[DFT-PBEsol] β-nickel monoaluminide, hafnium incorporated on the nickel sublattice, 1 in 16: density of states within about 0.4 eV of the Fermi level = 0.544 states/eV per atom
[DFT (r2SCAN)] Co2ZrSi2 (I4/mmm), Mn substituting for Zr, 1 in 5: density of states within about 0.4 eV of the Fermi level = 0.470 states/eV per atom, spin polarisation near the Fermi level = 3.32 %, net spin moment of the cell = 4.542 μB, largest spin moment on one atom = 4.215 μB
[DFT-PBEsol] BaNbO3 (P63/mmc, #194), antimony incorporated on the niobium sublattice, 1 in 8: density of states within about 0.4 eV of the Fermi level = 0.164 states/eV per atom
[DFT (r2SCAN)] Ta5Nb2MoC8 (C2/m), neutral C vacancy (next to 2 Nb and 4 Ta), 32-atom cell: density of states within about 0.4 eV of the Fermi level = 0.334 states/eV per atom
[r²SCAN-L] TaPd6Te (P4/mmm, #123), neutral palladium monovacancy (next to 8 Pd, 2 Ta and 2 Te), 32-atom cell: density of states within about 0.4 eV of the Fermi level = 0.507 states/eV per atom
[HISS] In4Ga2N3As3 (P3m1, #156), magnesium incorporated on the indium sublattice (site 4 of 4), 1 in 16: density of states within about 0.4 eV of the Fermi level = 0.085 states/eV per atom
[DFT (r2SCAN)] IrRh2Pt12 (I4/m, #87), at 10 GPa: density of states within about 0.4 eV of the Fermi level = 1.428 states/eV per atom
[hybrid DFT (HSE06)] WCr2BiO8 (Cmmm, #65): density of states within about 0.4 eV of the Fermi level = 0.096 states/eV per atom, spin polarisation near the Fermi level = 28.81 %, largest spin moment on one atom = 2.494 μB
[MS0] TaAg2Al2Ge (I4/mmm): density of states within about 0.4 eV of the Fermi level = 0.370 states/eV per atom
[PBEsol+D3] CaAl3Ge (P1, #1), neutral antisite aluminum on the germanium sublattice, 25-atom cell: density of states within about 0.4 eV of the Fermi level = 0.414 states/eV per atom
[DFT-PBEsol] Zn7CuO8 (P4/mmm), +2% biaxial strain in the (110) plane, other dimensions held: density of states within about 0.4 eV of the Fermi level = 0.138 states/eV per atom, spin polarisation near the Fermi level = -12.56 %, largest spin moment on one atom = 0.278 μB, energy relative to the unstrained cell = 9.680 meV/atom, mean in-plane stress, positive in tension = 7.684 GPa
[DFT-PBEsol] Sr6Au9Ag3Al10Cd2 (P2, #3), close pair: density of states within about 0.4 eV of the Fermi level = 0.475 states/eV per atom